Computed values

| formula | space group | method | remark | result |
|---|---|---|---|---|
| Y2FeC4 | Ibam | r2SCAN+rVV10 | - | magnetic moment 0.00 μB per atom |
| CdCN2 | I-4m2 | r²SCAN | - | calculated band gap 2.36 eV |
| SrAs | P63/mmc, hexagonal | r2SCAN+rVV10, for the best-conducting or the mean polarisation | above a zero of ε1 at 3.61 eV that is too damped to count | ħω_p of the lowest plasmon (most conductive polarisation or polarisation average) 6.96 eV |
| Fe4IrAl8 | I4/mmm | r²SCAN | - | ΔEf -0.37 eV/atom |
| Fe2CuGe2 | Pmma, orthorhombic | GGA-PBE | - | density 7.95 g/cm³; energy above the convex hull of competing phases 5 meV per atom; cohesive energy (E_coh) 4.26 eV/atom; DOS(EF) 0.37 per eV per atom |
| K2Ga2As2O7 | R-3m, rhombohedral | HSE | - | calculated band gap 5.52 eV |
| KCdAs | P4/nmm, tetragonal | r2SCAN+rVV10 | - | magnetic moment 0.00 μB per atom |
| niobium oxyphosphate | P42/mbc, tetragonal | r2SCAN, of the electrons alone, at long wavelengths | - | refractive index n 1.761; birefringence 0.068 |